First-principles data

Formula	Space group	System	Functional	Remark	Result
AgAsSe2	R-3m	-	r2SCAN	-	electron density of states mass 0.80 m_e; effective density of conduction states at 300 K 1.8e+19 per cm³; distance to the next conduction band 1.50 eV; hole mass 0.24 m_e; hole density of states mass 1.3 m_e; effective density of valence states at 300 K 3.9e+19 per cm³
film of trigonal SiO$_2$(10$\bar{1}$0) on aragonite-type NdBO$_3$(100)	-	-	r²SCAN+rVV10	-	shortest distance across 1.38 Å
Al1 Co4 Fe2 Ge1 (11$\bar{2}$0)	R$\bar{3}$m, No. 166	-	r2SCAN	-	surface energy 2.33 J/m2
Al6 Hf1 Ti1 Tl4	Pmm2, No. 25	-	PBEsol	-	volume 20.2 Å³/atom
Y8CTe3Se3	R-3m	-	r²SCAN+rVV10	-	states at the Fermi level per eV per atom of its element (Y 4d) 0.81; states at the Fermi level per eV per atom of its element (C 2p) 0.033; states at the Fermi level per eV per atom of its element (Te 5s) 0.006; states at the Fermi level per eV per atom of its element (Te 5p) 0.066; states at the Fermi level per eV per atom of its element (Se 4p) 0.055
MgLuPd4In2	R-3m	+0.75% uniaxial strain along [0001]	AM05	-	calculated band gap 0.00 eV
Cd2 Hg1 Se1 Te2	Cmc2$_1$, No. 36	Li on the Cd site, growth conditions giving the lowest defect formation energy	r²SCAN+rVV10 with HSE06 band edges	-	formation energy with Fermi level in mid gap 0.46 eV
FeTa2F12	P-1	-	r²SCAN+U+rVV10	-	net magnetic moment 0.27 μB/atom
LaAgSb2	P4/nmm	-	r²SCAN+rVV10	-	percent change of axes for 1 percent of volume (a) 0.25; percent change of axes for 1 percent of volume (c) 0.51
film of fcc Pt(100) on tetragonal CdZnTe$_2$(001) [zincblende (100)]	-	-	r²SCAN+rVV10	-	shortest distance across 2.53 Å; interface dipole 1.15 eV
stibnite Sb2S3	Pnma	O on S's site, site 4c at 0.2 0.25 0.31, in the growth that favours it most	r²SCAN+rVV10 with HSE06 band edges	further charges may be stable	formation energy with Fermi level at valence band top (charge +4) -0.36 eV; formation energy with Fermi level at valence band top (charge +2) 0.79 eV; formation energy with Fermi level at valence band top (charge 0) 0.54 eV; formation energy with Fermi level at valence band top (charge -1) 2.52 eV; formation energy with Fermi level at valence band top (charge -2) 3.72 eV
Tl2InPaTe4	P2/m	-	r²SCAN+rVV10	-	calculated band gap with spin-orbit coupling 0.00 eV
sphalerite ZnSe	-	Zr on the Zn site	r²SCAN with HSE06 band edges	further charges may be stable	zero phonon line (hole capture at charge +1) 1.35 eV; relaxation energy (hole capture at charge +1) 0.32 eV; mean phonon energy (hole capture at charge +1) 25 meV; lower bound on the Huang Rhys factor (hole capture at charge +1) 12.8; classical barrier to nonradiative capture (hole capture at charge +1) 0.84 eV; emission peak if radiative (hole capture at charge +1) 1.03 eV
Ba7Pd(BO3)6	R-3	electrons	r²SCAN + spin-orbit coupling	The electrons are so heavy that they may hop rather than move in bands, which the calculation assumes	highest power factor over relaxation time (300 K) 0.59 ×10¹⁰ W/(m K² s); highest power factor over relaxation time (600 K) 0.32 ×10¹⁰ W/(m K² s); highest power factor over relaxation time (900 K) 0.22 ×10¹⁰ W/(m K² s)
VMo5Ni2	P-4m2	-	r2SCAN	-	longitudinal speed of sound in a polycrystal 6.472 km/s; transverse speed of sound in a polycrystal 3.390 km/s; elastic Debye temperature 468.1 K
Cr1 Er1 O4	I4$_1$22, No. 98	-	r²SCAN+U	-	site moments without 4f moments (Cr) 0.80 μB
FeAu4	I4/mmm	-	r2SCAN	-	states at the Fermi level per eV per atom of its element (Fe 3d) 0.93; states at the Fermi level per eV per atom of its element (Au 5d) 0.095
Bi2 Cd1 Cs4	R$\bar{3}$m, No. 166	-	r²SCAN shifted to the HSE06 gap + spin-orbit coupling	-	refractive index at long wavelengths 2.54; electronic permittivity 6.44; refractive index at 589 nm 3.28; birefringence at long wavelengths 0.604; birefringence at 589 nm 1.509; onset of direct absorption at 1 per μm 1.39 eV
Ge4 Mo3 Zr2	P2$_1$/c, No. 14	-	r2SCAN	-	resistivity times mean free path along worst axis 22.8 ×10⁻¹⁶ Ω m²
Ti3TaAl2	P-3m1	(10-10) surface, ending in TiAl over TiTa	r2SCAN	-	tensile surface stress averaged over directions 2.2 N/m
AgPS3	C2/m	-	r²SCAN+rVV10	-	density 3.72 g/cm³; energy above competing phases -1 meV/atom; cohesive energy 3.43 eV/atom
Bi2 O1 Se2	Cmc2$_1$, No. 36	for T = 300 K	r²SCAN+rVV10	-	lattice thermal conductivity 0.91 W/(m K); isotopically pure lattice thermal conductivity 0.92 W/(m K); lattice thermal conductivity in 100 nm grains 0.76 W/(m K); lattice thermal diffusivity 0.57 mm²/s; isochoric heat capacity 1.60 MJ/(m³ K); heat capacity weighted anharmonic linewidth percent of frequency 5.8
C1 Te3 Zr5	C2/m, No. 12	-	r2SCAN	-	bulk modulus 77 GPa
Ca2SbTaO6	R-3	at 6 GPa	r2SCAN	-	lowest optical phonon at the zone centre (negative if imaginary) -122.8 cm⁻¹
monoclinic AlNbO$_4$	C2/m, No. 12	-	r2SCAN	-	elastic constant (C46) -4.2 GPa
TiPdZn2	F-43m	-	HSE06	-	density of states within about 0.2 eV of the Fermi level 0.361 states/eV per atom; mean Fermi velocity 4.072 10⁵ m/s
Ag2In2TeS3	C2	-	r²SCAN+rVV10	-	isochoric specific heat at 298 K 0.280 J/(g K)
As1 B1 O4	F$\bar{4}$3m, No. 216	at the lattice parameters of BNbO$_4$	HSE06+BSE	-	binding energy of the lowest direct exciton 1.162 eV
Au3 Sb1	Pmmn, No. 59	-	r2SCAN	-	states at the Fermi level per eV per atom of its element (Au 5d) 0.10; states at the Fermi level per eV per atom of its element (Sb 5s) 0.046; states at the Fermi level per eV per atom of its element (Sb 5p) 0.61
InBAl4P2Sb4	Pmm2	1 + 1 superlattice	r2SCAN	-	formation energy -0.13 eV/atom
Cr2 Mn1 Si6	C222, No. 21	-	r²SCAN + spin-orbit coupling	-	orbital moments (spins along c, Cr) -0.003 μB
As1 P1 Sn1 Zn1	R3m, No. 160	-	r2SCAN	-	elastic constant (C11) 128 GPa; elastic constant (C12) 41.3 GPa; elastic constant (C13) 27.3 GPa; elastic constant (C33) 114 GPa; elastic constant (C44) 28.3 GPa; elastic constant (C14) -9.3 GPa